Computed values

r2SCAN gives Ti$_{4}$P$_{2}$N$_{3}$ [No. 194] a unit cell volume of 206.3 Å³ and a number of formula units Z of 2.
PBEsol predicts that Zn$_{2}$AgCu [No. 225] has a volume of the unit cell of 220.9 Å³, a number of atoms in the cell of 16 and a volume per atom of 13.81 Å³.
PET-OMat-S (machine-learned potential) gives ordered Hf$_{0.5}$Ti$_{0.5}$O$_{2}$ [No. 141] a unit cell volume of 296.2 Å³ and a number of atoms in the cell of 24.
MACE-MPA-0 (machine-learned potential) predicts that Sn$_{5}$SiO$_{12}$ [No. 8] has a unit-cell volume (Z = 2) of 600.3 Å³.
PBE gives SnPb$_{2}$Se$_{2}$Te [No. 139] a volume of the conventional unit cell (12 atoms) of 376.4 Å³.
r2SCAN gives MgCdBe2Te4 [Pc] a volume of the conventional unit cell of 447.8 Å³, a number of formula units Z of 2 and a volume per atom of 27.99 Å³.
revPBE+D3(BJ) gives hexagonal HgO [P3121] a unit cell volume of 101.9 Å³ and a number of atoms in the cell of 6.
optB88-vdW gives Cd$_{2}$SSe [No. 166] a unit-cell volume (hexagonal axes) of 271.3 Å³ and a number of formula units Z of 3.
Tersoff (force field) predicts that Ge2Si [P3m1] has a unit-cell volume of 130.3 Å³ and a number of formula units Z of 2.
r2SCAN gives GaNdBaO$_{4}$ [No. 19] a cell volume of 414.4 Å³ and a number of formula units Z of 4.
optB88-vdW predicts that Au$_{2}$CaSi [No. 166] has a conventional cell volume (hexagonal axes) of 257.9 Å³, a number of formula units Z of 3 and a volume per atom of 21.49 Å³.
r2SCAN predicts that NaBa3RuO6 [R-3c] has a unit cell volume (hexagonal axes, 66 atoms) of 1058 Å³ and a volume per atom of 16.03 Å³.
r2SCAN predicts that Ag2ZnSiS4 [Pc] has a cell volume (Z = 2) of 333.5 Å³.
HSE06 gives tetragonal BaPbO3 [I4/mcm] a volume of the conventional unit cell (20 atoms) of 310.4 Å³ and a volume per atom of 15.52 Å³.
r2SCAN predicts that PbCaSr [No. 62] has a cell volume V (12 atoms) of 429.5 Å³ and a volume per atom of 35.79 Å³.
r2SCAN predicts that Al$_{5}$As$_{2}$Sb$_{3}$ [No. 166] has a volume of the conventional unit cell (hexagonal axes) of 639.5 Å³ and a number of formula units Z of 3.